{"compound": "PbSnSTe", "space_group": "R3m", "method": "DFT (PBE)", "unit cell volume (hexagonal axes) [Å³]": 360.7, "number of atoms in the cell": 12}
{"compound": "Al3P2As", "space_group": "Imm2", "method": "MACE-MPA-0 (machine-learned potential)", "unit cell volume (12 atoms) [Å³]": 258.0}